Simulation summary

| Formula | Symmetry | Case | Functional | Remark | Result |
|---|---|---|---|---|---|
| La₂ZnScSe₅ | Cmc2₁ | - | r2SCAN | - | ⟨V_Bader⟩(La) 22.2 Å³; ⟨V_Bader⟩(Zn) 13.5 Å³; ⟨V_Bader⟩(Sc) 11.2 Å³; ⟨V_Bader⟩(Se) 30.3 Å³ |
| MgFeF₄ | C2/c | - | r2SCAN | - | length of lattice vector a 6.850 Å; b 10.85 Å; lattice constant c 4.913 Å |
| Ru₂CuAl₃ | Cmmm | at a pressure of 2.5 GPa | PBEsol | - | lowest zone-center optical phonon frequency (negative if imaginary) 136.2 cm⁻¹ |
| LiBa₂Fe₂N₃ | C2/c | - | r2SCAN and HSE06 | - | band center of the strongest IR absorption 572 cm⁻¹; intensity of the strongest IR band 1575 km/mol; total IR intensity 4956 km/mol; highest LO frequency of the IR-active modes 647 cm⁻¹ |
| C₁₆H₁₆N₆O₈ | C2 | - | r2SCAN+rVV10 | - | energy above the convex hull 350 meV per atom; E_coh 4.86 eV atom⁻¹; density ρ 1.62 g/cm3 |
| CaCu₂Sn₂ | C2/m | - | PBEsol | - | mean atomic volume 21 Å³/atom |
| Cu2Zn3 | R-3m | on the lattice of Pd2Zn3 | HISS | - | electronic density of states near the Fermi level (within about 0.2 eV) 0.194 states/eV per atom |
| V₅Ru₂ | C2/m | - | r2SCAN | - | partial DOS of V 3d states at EF per eV and V atom 0.64; partial DOS of Ru 4d states at EF per eV and Ru atom 0.27 |
| InGa₃O₆ | Cm | point defect In(Ga), 2a (0.79, 0, 0.25), allowed μi giving the lowest defect ΔHf | r2SCAN with HSE06 band edges | The perfect crystal gains by a distortion that a defect or a carrier set off in another calculation, so it is probably unstable at 0 K, and these numbers are for the undistorted form | E_form (EF at midgap) 0.01 eV |